Formula; Space group; Theory; Result
trigonal CeTlCsF6; P312; r²SCAN shifted to the HSE06 gap; "refractive index at 589 nm (across c) 1.57; refractive index at 589 nm (along c) 1.52"
monoclinic Mg5SnO10B2; C2/m; r²SCAN shifted to the HSE06 gap; "refractive index at 589 nm (along b) 1.71; refractive index at 589 nm (perpendicular to the ab plane) 1.72; refractive index at 589 nm (along a) 1.73"
C12H24Ba2Cl2N4NiO18; P-1; r²SCAN+U+rVV10 shifted to the HSE06 gap; "refractive index at 589 nm (at 31° from b) 1.55; refractive index at 589 nm (at 43° from a) 1.71; refractive index at 589 nm (at 17° from c) 1.77"
monoclinic FeSbP2O8; P2_1/m; r²SCAN+U+rVV10 shifted to the HSE06 gap; "refractive index at 589 nm (at 35° from a) 1.88; refractive index at 589 nm (at 45° from c) 2.01; refractive index at 589 nm (along b) 2.06"
Tl2InGaSe4; I-4; r²SCAN+rVV10 shifted to the HSE06 gap; "refractive index at 589 nm (across c) 3.34; refractive index at 589 nm (along c) 2.81"
trigonal Re2CeBa3N8; P-3m1; r²SCAN shifted to the HSE06 gap; "refractive index at 589 nm (across c) 2.98; refractive index at 589 nm (along c) 2.97"
rhombohedral Er3Na3TeS8; R-3m; r²SCAN shifted to the HSE06 gap; "refractive index at 589 nm (across c) 2.94; refractive index at 589 nm (along c) 2.51"
monoclinic CoZnAgF6; Cc; r²SCAN+U shifted to the HSE06 gap; "refractive index at 589 nm (at 25° from c) 1.22; refractive index at 589 nm (along b) 1.64; refractive index at 589 nm (at 25° from a) 1.96"